Calculated properties

At the r2SCAN+rVV10 level, orthorhombic SnGe2Te3 in Immm (remark: has imaginary modes; may be too low, without LO-TO splitting) shows a maximum phonon frequency of 162 cm⁻¹.
At the r2SCAN+rVV10 level, a (0001)-oriented ilmenite-type ZnMnO3 surface shows a VBM depth below vacuum of 6.15 eV.
According to DFT-r2SCAN, tetragonal Ba2SnO2Se2 in I4/mmm (T/K = 300) has an a-axis lattice thermal conductivity of a single 100 nm grain of 3.7 W m⁻¹ K⁻¹, a phonon thermal conductivity in the b direction inside one 100 nm grain of 3.7 W m⁻¹ K⁻¹ and a c-axis lattice thermal conductivity of a single 100 nm grain of 0.70 W m⁻¹ K⁻¹.
According to DFT-r2SCAN, monoclinic Rh2GeSb in P2_1/m has an unscreened Drude plasma frequency ħω_p of 3.64 eV, a minimum unscreened ħω_p over polarizations of 2.50 eV, an energy of the lowest plasmon mode of 19.62 eV, a fraction of incident sunlight absorbed by an opaque specimen of 49 %, a daylight transmission at 10 nm thickness of 22 % and a width of the energy range where the principal components of Re ε differ in sign of 0.00 eV.
At the r2SCAN+rVV10 level, melt-quenched amorphous Ta0.6Al0.24Ge0.16O2.18 (remark: a learned potential made the glass) shows a mass density (ρ) of 6.343 g cm⁻³, a Young modulus of 96.671 GPa, a mean cationic coordination number ⟨CN⟩ of 5.156, a bond length (mean) of 1.899 Å and an E_form of -2.861 eV/atom.
According to r2SCAN shifted to the HSE06 gap + spin-orbit coupling, monoclinic Na2BiSbS4 in P2/m has a long-wavelength limit of the optical refractive index n∞ of 3.06, a high-frequency relative permittivity of 9.35, an index of refraction at 589 nm of 3.78, an optical birefringence (λ → ∞) of 0.311, a birefringence at 589 nm of 0.818 and a direct optical absorption onset E_onset at 1 μm⁻¹ of 1.71 eV.
At the DFT-HSE06 level, NaLa23V7O44(PO4) in P1 shows a volume of 15.9 Å³ per atom.
At the DFT-r2SCAN level, orthorhombic La4NiIr3 in Pmm2 shows a plasma energy ħω_p of 3.44 eV, a √⟨v_F²⟩ of 4.95 ×10⁵ m/s, a product of resistivity and mean free path of 21.4 ×10⁻¹⁶ Ω m², a smallest principal plasma frequency of 3.14 eV, a maximum plasma energy ħω_p of 3.71 eV and a ρ0λ along the best axis of 18.6 ×10⁻¹⁶ Ω m².
According to DFT-r2SCAN, ZnO(0001) covered by BaGe6 has a γ_int of -0.04 J/m².
At the DFT-r2SCAN level, orthorhombic Ca2PtO4 in Cmmm shows a me* of 1.28 m0.
At the DFT-r2SCAN level, tetragonal Pd4Ag4Au5 in I4/m shows a heat of formation of -0.10 eV/atom.
According to DFT-PBEsol, cubic Ni3SnN in Pm-3m has a softest optical mode frequency at q = 0 (negative if unstable) of -50.91 cm⁻¹.
According to DFT-r2SCAN, the (001) surface of La11Y5O24 in C2 (ending in LaO2 over LaYO2, LaO2, LaO2, Y2O2, LaO2, LaO2 and La2O and, on the other side, ending in LaO2 over Y2O2, LaO2 and LaO2) has a mean specific surface energy of 0.98 J/m², an energy of occupied surface states above the valence band maximum of 0.16 eV, an empty surface state depth below EC of 0.27 eV and an average tensile surface stress (τ11 + τ22)/2 of 0.1 N/m.
According to r2SCAN with HSE06 band edges, substitutional Pb on the Bi site in tetragonal scheelite BiVO4 in I4_1/a has a spectral width of the emission at T = 300 K (e⁻ capture, initial q = 0) of 0.50 eV.
At the DFT-HSE06 level, an Al vacancy in monoclinic InAl7N8 in Cm (crystallographic site 2a located at 0.09, 0, 0.67) shows a spectral width of the emission at T = 300 K (e⁻ capture, initial q = -2) of 0.57 eV.
At the G0W0 from r2SCAN (with r2SCAN's spin-orbit coupling added) level, tetragonal Ca2ZnN2 in I4/mmm shows a calculated minimum direct band gap (G0W0+SOC) of 2.28 eV and a calculated G0W0+SOC direct–fundamental gap difference of 0.40 eV.